Task: estimate the r2SCAN+SOC result for NbRh₂ in Cmmm.
Answer: near-Fermi-level density of states (DOS, window half-width ≈ 0.2 eV) 0.599 states/eV per atom

Q: What does r2SCAN give for PtSiY₂ in P2₁/m?
A: The spectral reflectance R(λ) at 450 nm is 41 %, the spectral reflectance R(λ) at 550 nm is 51 %, the spectral reflectance R(λ) at 633 nm is 54 % and the spectral reflectance R(λ) at 650 nm is 54 %.

Q: What does r2SCAN+rVV10 give for BaF₂ (111) (Fm3̄m) on a Ni (111) (Fm3̄m) substrate (remark: this method missed its lab check)?
A: The out-of-plane static dielectric constant of the film is 7.39.

Q: What does r2SCAN with HSE06 band edges give for Cl on O's site in La2TiO5 in Pnma (site 4c at 0.26 0.25 0.38, in the growth that favours it most)?
A: The defect formation energy ΔHD,q (q = +1, EF = EV) is -2.39 eV, the defect formation energy ΔHD,q (q = 0, EF = EV) is 1.70 eV and the defect formation energy ΔHD,q (q = -1, EF = EV) is 5.96 eV.

Q: What does PBEsol give for neutral V_Au in AuBa₂ClO₂ in R3̄m (42 atoms per supercell, pure elements as reference)?
A: The ΔEf is 1.73 eV.

Q: What does r2SCAN give for CuF₂La₂N₂ in I4/mmm (at a temperature of 600 K)?
A: The third-order force as a percentage of the second-order force for classical thermal displacements is 26, the four-phonon percentage of the total scattering rate of heat-carrying phonons is 15 and the Wigner coherence term as a percentage of total κL is 15.

Task: estimate the HSE06 result for ORb₆Te₂ in P3̄m1.
Answer: calculated band gap Eg 2.53 eV

Task: estimate the r2SCAN result for OsSc₂Zn in P4/mmm.
Answer: interband contribution to ε2 at 0.5 eV 60, interband contribution to ε2 at 0.75 eV 18, interband contribution to ε2 at 1 eV 7.9, interband contribution to ε2 at 1.25 eV 5.5, interband contribution to ε2 at 1.5 eV 7.6 and interband contribution to ε2 at 2 eV 20

Q: What does r2SCAN give for Ag₂Ca₅Pd₂ in Cmce?
A: The electronic density of states at the Fermi level N(EF) is 0.54 per eV per atom.

Task: estimate the r2SCAN result for Ag₃AlSc₃Se₈ in R3̄m.
Answer: Al-site Vzz -0.49 ×10²¹ V/m², asymmetry parameter η of the Al EFG tensor 0.00, unsigned quadrupole coupling constant (QCC) of Al 1.73 MHz and highest nuclear quadrupole resonance frequency of aluminum 0.519 MHz

Q: What does r2SCAN+rVV10 give for the (021) surface of γ-S3O9 in Pna21?
A: The specific surface energy is 0.14 J/m2.

Q: What does r2SCAN give for a (0001) slab of Au₂Li in R3̄m?
A: The work function is 4.26 eV.

Task: estimate the HSE06 result for a (210) slab of Cd₇MgTe₈ in F4̄3m (terminated by a half layer of Te over 4 Cd, from the bulk band edges).
Answer: surface EA 4.54 eV

Task: estimate the r2SCAN result for CsF₆HgNa in P312.
Answer: effective mass of electrons in the (001) plane 18 m_0

Q: What does r2SCAN give for Ba₂CoCu₂O₂S₂ in I4/mmm (remark: without LO-TO splitting)?
A: The highest phonon wavenumber at q = 0 (without LO–TO splitting) is 470 cm-1.

Q: What does r2SCAN give for strontium ye'elimite (Sr₄Al₆O₁₂(SO₄)) in I4̄3m?
A: The incompressibility is 91 GPa.